First-principles data

Compound	Space group	System	Functional	Remark	Effective mass of electrons [m_e]
WIn3O3F3	No. 146	-	DFT (PBEsol)	-	0.54
In4Rb2IClBr4	No. 65	-	HSE06 hybrid DFT	-	0.40
MnNa4Cl6F	No. 119	-	r²SCAN+U+rVV10	-	3.20
VAlSbO6	No. 102	-	r²SCAN+U	-	5.00
BiRb2Cs	No. 225	-	r²SCAN+rVV10	-	0.14
UNiCl6	No. 12	-	r²SCAN+U+rVV10	-	11.00
Tm4Si2O7S3	No. 141	-	r2SCAN meta-GGA	-	1.30
KSbCl6	No. 15	-	r²SCAN+rVV10	-	1.20
Sr3Li3P2Sb	No. 189	-	mBEEF	-	0.38
TlFrCl3	No. 225	-	HSE06 hybrid DFT	-	0.35
SnPb2TeO4Br2	Amm2	+2.4% biaxial strain in the (100) plane	r2SCAN meta-GGA	-	0.36
MnBPO6H2	No. 152	-	r²SCAN+U	-	0.56
TmCaNaBr6	No. 163	-	r²SCAN+rVV10	-	1.40
PdCo2CsCl8	No. 148	-	r²SCAN+U+rVV10	-	9.90
CaSr5O6	No. 12	-	r2SCAN meta-GGA	doubtful	0.52
LiErO2	P21/c	-	r2SCAN meta-GGA	-	0.47